{"formula": "TlFeO(CO3)", "sg": "P21/c", "xc": "r²SCAN+U", "energy above competing phases [meV/atom]": 45}
{"formula": "triclinic AuCrF7", "sg": "P-1", "xc": "r²SCAN+U+rVV10", "energy above competing phases [meV/atom]": 10}
{"formula": "Y8Si", "sg": "C2/m", "xc": "r²SCAN", "energy above competing phases [meV/atom]": 42, "cohesive energy [eV/atom]": 4.37, "states at Fermi level [per eV per atom]": 0.68}
{"formula": "orthorhombic AlCuNi2Pt9Zn3", "sg": "Pmmm", "xc": "r²SCAN", "energy above competing phases [meV/atom]": 23, "cohesive energy [eV/atom]": 4.98}